First-principles data

Na$_5$H$_{29}$I$_2$O$_{24}$ [P$\bar{1}$] / r²SCAN+rVV10 / nearest neighbours (H–O) 0.97 Å / nearest neighbours (I–O) 1.79 Å / nearest neighbours (Na–O) 2.28 Å
Pt$_2$GaSn [P2$_1$/m], Sn-119 Mossbauer data / r2SCAN / isomer shift against CaSnO3 or SnO2 (Sn) 1.76 mm/s / quadrupole splitting (Sn) -0.67 mm/s / field gradient Vzz (Sn) 7.90 ×10²¹ V/m² / field gradient's asymmetry (Sn) 0.41
MgZnIn2F6 [Fm-3m] / r2SCAN / energy above hull 83 meV/atom / cohesive energy 3.92 eV/atom / density 5.24 g/cm³
Ba2SiPo2S2 [P21/m] / r²SCAN+rVV10 / hole mass (along b) 0.26 m_e / hole mass (along c) 1.0 m_e / hole mass (normal to the bc plane) 1.5 m_e
Sr$_3$Ni$_2$Zn$_2$As$_4$ [P$\bar{3}$m1] / r2SCAN / quadrupole coupling size (Zn) 5.29 MHz / highest NQR line (Zn) 1.59 MHz
Ti3O2 [R-3c] / r2SCAN / shear modulus 120 GPa / Young's modulus 304 GPa
Ra2Y2O5 [Pbam] / r2SCAN / lattice thermal conductivity along a at 300 K by the Boltzmann equation in r2SCAN 2.40 W/(m K) / lattice thermal conductivity along b at 300 K by the Boltzmann equation in r2SCAN 2.08 W/(m K) / lattice thermal conductivity along c at 300 K by the Boltzmann equation in r2SCAN 2.07 W/(m K) / free path beyond which half of the heat is carried at 300 K by the Boltzmann equation in r2SCAN 23.0 nm / mean lattice thermal conductivity with one isotope of each element at 300 K by the Boltzmann equation in r2SCAN 2.19 W/(m K) / share of the heat-carrying phonons' scattering that is by four-phonon collisions at 300 K by the Boltzmann equation in r2SCAN 7.8 %
BaAg2Sn2 [C2/m] / r2SCAN / nearest neighbours (Ag–Sn) 2.81 Å / nearest neighbours (Ba–Sn) 3.70 Å
Sr2BiMnS5 [Cmc21] / r2SCAN / net magnetic moment 0.00 μB per atom
Rb2BiNbO6 [Fm-3m] / HSE06 / calculated least direct gap 1.79 eV / density 6.85 g/cm³ / energy above competing phases 101 meV/atom
Y2HfN3 [Immm] / r2SCAN / root mean square Fermi speed 0.91 ×10⁶ m/s / coupling weighted logarithmic mean phonon energy 33 meV / coupling weighted root mean square phonon energy 43 meV / lambda times mean square phonon energy 730 meV² / phonon energy below which half of lambda lies 43 meV / highest phonon energy 72 meV
MgCo$_3$P$_2$ [C2/m] / r2SCAN / mean Bader charge (Mg) 1.68 e / mean Bader charge (Co) -0.04 e / mean Bader charge (P) -0.78 e